First-principles data

At the the study of a defect (r2SCAN, against HSE06's band edges) level, a Hᵢ center in ZnHoPO (space group P4/nmm, #129) shows a H⁺ interstitial formation energy at the valence band edge of 0.99 eV and an E_form (mid-gap Fermi level, growth conditions favoring the defect) of 1.99 eV.